chalcopyrite CuInTe<sub>2</sub> / r2SCAN+rVV10 shifted to the HSE06 gap / calculated blueshift of the absorption onset from the bandgap 0.03 eV / photon energy at which the direct absorption coefficient reaches 10 μm⁻¹ 2.00 eV / direct contribution to the absorption coefficient at 589 nm 15 per μm / ideal PCE at 0.5 μm absorber thickness (direct transitions only) 30.2 %
NaRhSSe (R3m) / r2SCAN shifted to the HSE06 gap / calculated blueshift of the absorption onset from the bandgap 0.20 eV / photon energy at which the direct absorption coefficient reaches 10 μm⁻¹ 2.27 eV / direct contribution to the absorption coefficient at 589 nm 4.5 per μm / ideal PCE at 0.5 μm absorber thickness (direct transitions only) 20.5 %
Sr9As4S15 (R3m) / DFT-HSE06 / calculated band gap E<sub>g</sub> 2.78 eV
La2Ag2Au3 (Cmcm) / DFT-r2SCAN / ω<sub>p</sub> 3.19 eV / rms band velocity at the Fermi level 4.19 ×10⁵ m/s / ρλ 21.5 ×10⁻¹⁶ Ω m² / minimum plasma frequency 2.94 eV / Drude plasma energy (maximum over directions) 3.51 eV / ρλ product along the best axis 17.9 ×10⁻¹⁶ Ω m²
Co3O2(BO3) (Pbam) / r2SCAN+U and HSE06 / low-frequency dielectric constant 9.2
C<sub>17</sub>H<sub>15</sub>BrO (C2) / r2SCAN+rVV10 / absolute value of the nuclear quadrupole coupling constant of bromine 544 MHz / highest zero-field quadrupole resonance frequency of the Br nuclei 272 MHz
AuCaIn (Pnma), (001) surface plane, Ca-terminated, with Au beneath / DFT-r2SCAN / work function 3.05 eV
Cu<sub>4</sub>Ge<sub>3</sub>SiY<sub>2</sub> (P-4m2) / DFT-r2SCAN / PDOS(E<sub>F</sub>) of yttrium 4d orbitals per eV per atom of Y 0.49 / PDOS(E<sub>F</sub>) of copper 3d orbitals per eV per atom of Cu 0.13 / PDOS(E<sub>F</sub>) of germanium 4s orbitals per eV per atom of Ge 0.040 / PDOS(E<sub>F</sub>) of germanium 4p orbitals per eV per atom of Ge 0.37 / PDOS(E<sub>F</sub>) of silicon 3p orbitals per eV per atom of Si 0.29